Calculated properties

Formula	Symmetry	Case	Theory	ΔE_form(H_i, q = +1, E_F = E_VBM) from DD-RSH-CAM with a H2(g) reservoir [eV]
AlCa2SbO6	P21/c, monoclinic	H at an interstitial site (H(i))	the study of a defect in DD-RSH-CAM (with r2SCAN+rVV10's lattice and size correction)	-2.79